First-principles data

crystal  symmetry  functional  remark  result
orthorhombic AlGa2BP4  Pmm2  r2SCAN+D3(BJ)  -  unit cell volume (8 atoms) 172.6 Å³
orthorhombic Al3GaRhEu  Pmma  PBE+U  -  unit cell volume (12 atoms) 230.9 Å³; volume per atom 19.24 Å³
hexagonal AgMgSb  P63mc  PET-OMAD-S (machine-learned potential)  -  unit cell volume 132.9 Å³; number of formula units Z 2; volume per atom 22.15 Å³
rhombohedral Al5P2As2Sb  R3m  HSEsol  -  unit cell volume (hexagonal axes, 30 atoms) 681.3 Å³
triclinic Ti4CdMg3N8  P1  DFT (r2SCAN)  -  unit cell volume 204.4 Å³; number of formula units Z 1
tetragonal U2RbO6  P4/nmm  DFT (r2SCAN)  -  unit cell volume (Z = 2) 310.0 Å³
hexagonal Ga2InSb3  P63mc  DFT (r2SCAN)  -  unit cell volume 372.3 Å³; number of atoms in the cell 12
orthorhombic InB6P7  Imm2  hybrid DFT (HSE06)  -  unit cell volume (28 atoms) 366.8 Å³
orthorhombic Ni2Mg5Y  Immm  DFT (r2SCAN)  -  unit cell volume (16 atoms) 315.5 Å³
orthorhombic HfSc2S4  Cmmm  r2SCAN-L  -  unit cell volume 274.0 Å³; number of formula units Z 2
trigonal GaInTe2  P-3m1  PBE+D3(BJ)  -  unit cell volume 260.7 Å³; number of formula units Z 2
hexagonal SiN  P63/mmc  DFT (r2SCAN)  -  unit cell volume (8 atoms) 96.16 Å³
rhombohedral ordered Hg0.5Cd0.5Se  R3m  PET-OMat-S (machine-learned potential)  -  unit cell volume (hexagonal axes) 728.5 Å³; number of atoms in the cell 24
monoclinic TcHgF6  C2/m  rev-vdW-DF2  doubtful: two programs disagree under rev-vdW-DF2  unit cell volume (16 atoms) 247.1 Å³; volume per atom 15.44 Å³
tetragonal In5AuLa  P4/mmm  DFT (r2SCAN)  -  unit cell volume (Z = 1) 179.1 Å³
rhombohedral Al2PAs  R3m  DFT (PBEsol)  -  unit cell volume (hexagonal axes) 518.8 Å³; number of formula units Z 6
NaCuMgTe2  P2/m  r2SCAN+rVV10  -  unit cell volume 257.8 Å³; number of atoms in the cell 10
tetragonal Er5GeS4  I4/m  DFT (r2SCAN)  -  unit cell volume 422.0 Å³; number of formula units Z 2; volume per atom 21.10 Å³
B1 HfC  -  DFT-LDA  -  unit cell volume 95.98 Å³; number of formula units Z 4
tetragonal ScZnO  I4/mmm  DFT (r2SCAN)  -  unit cell volume (Z = 4) 176.3 Å³; volume per atom 14.69 Å³
HfNb2CN2  I4mm  HSE12s+SOC  -  unit cell volume (12 atoms) 133.0 Å³
Ba4O3F  Pm-3m  DFT (r2SCAN)  -  unit cell volume (Z = 1) 168.9 Å³
tetragonal W2VGe3Si3  I4mm  DFT (r2SCAN)  -  unit cell volume 251.8 Å³; number of atoms in the cell 18
orthorhombic Al2Si2O7  Pmn21  hybrid DFT (HSE06)  -  unit cell volume (Z = 2) 333.7 Å³
cubic In  I-43d  optB88-vdW  -  unit cell volume (12 atoms) 342.9 Å³; volume per atom 28.57 Å³
orthorhombic InRuMg  Amm2  r2SCAN+D3(BJ)  -  unit cell volume (Z = 4) 200.6 Å³
tetragonal InNi2Pd  P4/mmm  BLYP  -  unit cell volume (Z = 1) 60.78 Å³
hexagonal MoZrN2  P-6m2  DFT (PBE)  -  unit cell volume 51.70 Å³; number of formula units Z 1
rock-salt ScAs  Fm-3m  DFT (PBEsol)  -  unit cell volume 159.0 Å³; number of formula units Z 4
monoclinic ordered ZnS0.25Se0.75  Cm  Stillinger-Weber (force field)  -  unit cell volume 353.3 Å³; number of atoms in the cell 16; volume per atom 22.08 Å³
bcc Fe  Im-3m  r2SCAN+rVV10  -  unit cell volume (2 atoms) 23.32 Å³; volume per atom 11.66 Å³
orthorhombic CuYS2  Pnma  DFT (r2SCAN)  -  unit cell volume 331.7 Å³; number of atoms in the cell 16